| Compound | Symmetry | System | Functional | Result |
|---|---|---|---|---|
| Nb3Be2Ge2 | Immm | spin-orbit: if heavy | r2SCAN | resistivity at 300 K of a square wire 8 nm wide in r2SCAN, with any correction for spin-orbit coupling 40.7 μΩ cm |
| Sc3S4 | I4/mmm | - | r2SCAN | resistivity at 300 K of a square wire 8 nm wide in r2SCAN, with any correction for spin-orbit coupling 40.4 μΩ cm; Drude lifetime of the electrons at 300 K in r2SCAN, with any correction for spin-orbit coupling 14.5 fs; phonon-limited resistivity at 77 K by Ziman's formula in r2SCAN, with any correction for spin-orbit coupling 2.23 μΩ cm; plasma energy in r2SCAN, with any correction for spin-orbit coupling 3.62 eV; rise of the phonon-limited resistivity with temperature at 300 K in r2SCAN, with any correction for spin-orbit coupling 0.401 % per K; ratio of the highest to the lowest resistivity by direction in r2SCAN, with any correction for spin-orbit coupling 1.26 |